Computed values

Compound	Space group	experiment	Theory	Result
CaIrO3-type Fe₂O₃	-	Fe2O3 (γ): saturation magnetisation = 0.478 T (298 K)	r²SCAN+U	saturation magnetic polarisation J_s 0.00 T; ferromagnetic stabilization energy relative to the lowest competing magnetic order -174 meV per magnetic atom
FeF₄	Fdd2	-	r²SCAN+U	saturation magnetic polarisation J_s 0.00 T; ferromagnetic stabilization energy relative to the lowest competing magnetic order -10 meV per magnetic atom
Sr₂ScOsO₆	I4/m	-	r²SCAN	saturation magnetic polarisation J_s 0.00 T; ferromagnetic stabilization energy relative to the lowest competing magnetic order -87 meV per magnetic atom
Rb2AgCuF6	Fm-3m	-	r²SCAN	saturation magnetic polarisation J_s 0.00 T